Computed values

formula, space group, functional, remark, result
AlCl3, "R-3c, no. 167", LDA, -, cell volume V (hexagonal axes) 457.1 Å³; number of atoms in the cell 24; volume per atom 19.04 Å³
Ga2AlTe3, C2/m, r2SCAN+rVV10, -, unit cell volume 738.7 Å³; number of formula units Z 4
Y2RuSi, P4/mmm, r²SCAN, -, cell volume V (4 atoms) 82.84 Å³; volume per atom 20.71 Å³
NaNb3Mo2O14, "R32, no. 155", HSE, -, volume of the conventional unit cell (hexagonal axes) 974.4 Å³; number of formula units Z 3; volume per atom 16.24 Å³
chalcopyrite ZnGeAs2, -, PET-OMAD-S+D3(BJ) (machine-learned potential), -, volume of the conventional unit cell (Z = 4) 347.5 Å³
OsRu3Se8, "R-3, no. 148", PET-OMAD-S (machine-learned potential), -, "cell volume (hexagonal axes, 36 atoms) 622.0 Å³"
Ag2RhGa, "P4/mmm, no. 123", r²SCAN, -, conventional cell volume 62.12 Å³; number of atoms in the cell 4
Cs2Ni33Ge15, "P-3m1, no. 164", r2SCAN+rVV10, -, unit cell volume 733.5 Å³; number of atoms in the cell 50; volume per atom 14.67 Å³
Zr2Al3C4, "P63/mmc, no. 194", r²SCAN, -, conventional cell volume (18 atoms) 215.8 Å³; volume per atom 11.99 Å³
TiNbMoSi6, P2, r²SCAN, -, unit cell volume 125.5 Å³; number of formula units Z 1; volume per atom 13.94 Å³
CoPdNi2, "R-3m, no. 166", BEEF-vdW, -, "unit cell volume (hexagonal axes, Z = 3) 148.8 Å³; volume per atom 12.40 Å³"
BaAu2SiSe4, I222, r2SCAN+rVV10, -, unit cell volume (Z = 2) 431.4 Å³
Zn2AlAsO6, "R3, no. 146", r²SCAN, -, "volume of the unit cell (hexagonal axes, 30 atoms) 288.9 Å³"
GeS2, "Fdd2, no. 43", r2SCAN+SOC, -, cell volume (Z = 24) 2001 Å³; volume per atom 27.79 Å³
MgHg3S4, "P3m1, no. 156", vdW-DF-cx, -, unit cell volume 203.2 Å³; number of formula units Z 1
FeNi3, "I4/mmm, no. 139", r²SCAN, not the ground state; doubtful, cell volume V (Z = 2) 86.73 Å³; volume per atom 10.84 Å³
half-Heusler TiIrSb, -, GGA-PBEsol, -, cell volume (Z = 4) 227.6 Å³
Cs24Pr7LuO24, Cm, r2SCAN0, -, cell volume V (Z = 2) 3143 Å³
Na2Li2TiO4, C2/m, r²SCAN, -, volume of the unit cell 195.7 Å³; number of atoms in the cell 18; volume per atom 10.87 Å³
MoAl12, "Im-3, no. 204", GGA-PBE, -, cell volume V (Z = 2) 436.1 Å³
RbK3Se2, "P6/mmm, no. 191", GGA-PBEsol, -, cell volume 237.7 Å³; number of atoms in the cell 6
Ba3Ga2N4, "Pnna, no. 52", r2SCAN+rVV10, -, unit cell volume (36 atoms) 646.2 Å³; volume per atom 17.95 Å³
Hf2PbC, P63/mmc, r2SCAN+SOC, -, unit cell volume 142.7 Å³; number of atoms in the cell 8; volume per atom 17.84 Å³
Hf2TaGe6, C222, r²SCAN, -, unit cell volume (Z = 2) 305.9 Å³
InTlBi2, "I-42d, no. 122", r2SCAN+SOC, -, unit cell volume (Z = 4) 647.3 Å³
Sn3Se2Te, "Immm, no. 71", GGA-PBE, -, unit cell volume (Z = 2) 352.4 Å³
W3ZrSi5, Cm, optB88-vdW, -, unit cell volume (18 atoms) 276.7 Å³
Ga3AlB2N6, "Amm2, no. 38", rev-vdW-DF2, -, unit-cell volume 302.7 Å³; number of atoms in the cell 24
FeGaAl, "I4mm, no. 107", r2SCAN+rVV10, -, volume of the unit cell (6 atoms) 74.44 Å³
Ca4ZrN4, "P-1, no. 2", r2SCAN+rVV10, -, cell volume V 302.6 Å³; number of atoms in the cell 18
Hf3Se, "R3m, no. 160", r²SCAN, -, "cell volume (hexagonal axes, 12 atoms) 255.2 Å³"
Ba3GaPO7, "P63mc, no. 186", MACE-MPA-0 (machine-learned potential), -, conventional cell volume (24 atoms) 451.6 Å³